First-principles data

Q: What does PET-OMat-S+D3(BJ) (machine-learned potential) give for hexagonal TlGaSeTe (space group P6̄m2)?
A: The cell volume (8 atoms) is 242.7 Å³ and the volume per atom is 30.34 Å³.

Q: What does r²SCAN+U give for orthorhombic PtVO₄ (space group Pmc2₁)?
A: The cell volume (Z = 2) is 135.7 Å³ and the volume per atom is 11.31 Å³.